r2SCAN run on ZrPd8Bi2 (space group P-1) finished: unit cell volume = 188.6 Å³, number of atoms in the cell = 11, volume per atom = 17.15 Å³
r2SCAN run on RbC2N7O6 (space group P-1) finished: cell volume V = 435.8 Å³, number of formula units Z = 2
PBEsol run on In3AlO6 (space group R3) finished: unit cell volume (hexagonal axes) = 346.3 Å³, number of formula units Z = 3, volume per atom = 11.54 Å³
PET-OMat-S (machine-learned potential) run on CoZrNi2Si4 (space group Pmm2) (remark: doubtful: it relaxed to a cell whose proportions differ from the given one's by over 8%) finished: unit cell volume = 104.6 Å³, number of atoms in the cell = 8